Q: What does r2SCAN+U+rVV10 give for W₃Mo₂O₁₅ [R3c]?
A: The unit cell volume (hexagonal axes) is 1538 Å³ and the number of formula units Z is 6.

Q: What does PET-OMAD-S+D3(BJ) (machine-learned potential) give for Mo₂SSe₃ [Cm]?
A: The unit cell volume is 216.4 Å³ and the number of formula units Z is 2.

Q: What does DFT-r2SCAN give for Zr₂AlC [C2/m]?
A: The unit cell volume (Z = 2) is 138.5 Å³ and the volume per atom is 17.31 Å³.

Q: What does DFT-PBE give for SrCa2La [P4/mmm]?
A: The unit cell volume is 166.7 Å³ and the number of atoms in the cell is 4.

Task: estimate the DFT-r2SCAN result for CuF₄ [Fdd2].
Answer: unit cell volume (Z = 8) 447.6 Å³

Q: What does DFT-PBE give for Pb2ZrSnO6 [Fm-3m]?
A: The unit cell volume (40 atoms) is 573.5 Å³.

Task: estimate the r2SCAN+rVV10 result for BaSrNb₂O₆ [Fm3̄m].
Answer: unit cell volume (40 atoms) 534.7 Å³

Q: What does DFT-r2SCAN give for Ca₆Al₂N [I4/mmm]?
A: The unit cell volume (Z = 2) is 492.5 Å³.

Task: estimate the DFT-PBE result for Hf₂ZrO₆ [Immm].
Answer: unit cell volume (18 atoms) 197.5 Å³

Task: estimate the DFT-r2SCAN result for AuScTe₂ [P3̄m1].
Answer: unit cell volume 103.9 Å³ and number of formula units Z 1

Task: estimate the optB86b-vdW result for IrRh7 [Fm-3m].
Answer: unit cell volume 442.4 Å³ and number of atoms in the cell 32

Task: estimate the PET-OMat-S (machine-learned potential) result for CoPdNi₂Ge₄ [Pm].
Answer: unit cell volume 114.1 Å³, number of formula units Z 1 and volume per atom 14.26 Å³